[r2SCAN] orthorhombic AuZr₆N₄ (space group Cmcm, orthorhombic): distance to the convex hull = 32 meV per atom, cohesive energy E_c = 6.71 eV per atom, density of states at the Fermi level = 0.38 per eV per atom, γ_band = 9.8 mJ/(mol K²), D_calc = 8.28 g/cc, ΔE_f with SOC = -1.567 eV per atom